G₀W₀@r²SCAN, before the exciton run on Rb2Ti2O5 in R32 finished: calculated E_g (G0W0, no excitonic correction) = 6.46 eV
G₀W₀@r²SCAN, before the exciton run on wurtzite ZnS in P6_3mc finished: calculated E_g (G0W0, no excitonic correction) = 3.75 eV
G₀W₀@r²SCAN, before the exciton run on corundum-type Mg4Ta2O9 in P-3c1 finished: calculated E_g (G0W0, no excitonic correction) = 6.95 eV
G₀W₀@r²SCAN, before the exciton run on cubic perovskite LiBaF3 finished: calculated E_g (G0W0, no excitonic correction) = 10.88 eV
G₀W₀@r²SCAN, before the exciton run on K2NaIrF6 in Fm-3m finished: calculated E_g (G0W0, no excitonic correction) = 6.96 eV
G₀W₀@r²SCAN, before the exciton run on NaCdBr3 in R-3 finished: calculated E_g (G0W0, no excitonic correction) = 5.25 eV
G₀W₀@r²SCAN, before the exciton run on sulvanite Cu3NbS4 finished: calculated E_g (G0W0, no excitonic correction) = 2.44 eV
G₀W₀@r²SCAN, before the exciton run on Cs2CaH4 in I4/mmm finished: calculated E_g (G0W0, no excitonic correction) = 5.60 eV
G₀W₀@r²SCAN, before the exciton run on Cs2(CN)(N3) in Pnma finished: calculated E_g (G0W0, no excitonic correction) = 7.68 eV
G₀W₀@r²SCAN, before the exciton run on Na3MgNbO5 in C2/m finished: calculated E_g (G0W0, no excitonic correction) = 6.03 eV
G₀W₀@r²SCAN, before the exciton run on RbAlO2 in Fd-3m finished: calculated E_g (G0W0, no excitonic correction) = 6.62 eV
G₀W₀@r²SCAN, before the exciton run on SnP2O7 in R-3 finished: calculated E_g (G0W0, no excitonic correction) = 8.02 eV